Task: estimate the PET-OMat-S (machine-learned potential) result for Hf3VSi4 in Pmmm.
Answer: lowest optical phonon at the zone centre (negative if imaginary) -104.7 cm⁻¹

Task: estimate the r²SCAN+rVV10 result for C15H8Cl4N2O in P-1.
Answer: energy above hull 260 meV/atom, cohesive energy 5.19 eV/atom and density 1.79 g/cm³